Calculated properties

Within HSE06 with spin-orbit coupling, Bi₂Sn₂Te₂Se₃ in P-3m1 is found to have a SOC-included electronic gap at the HSE06 level of 0.19 eV, an E_inv (HSE06, negative for inverted bands) of -0.41 eV and a topologically nontrivial band gap calculated with HSE06 of 0.19 eV.

Within HSE06 with spin-orbit coupling, NaHgCdGaPo₄ in I-4 is found to have a SOC-included electronic gap at the HSE06 level of 0.07 eV, an E_inv (HSE06, negative for inverted bands) of -0.56 eV and a topologically nontrivial band gap calculated with HSE06 of 0.07 eV.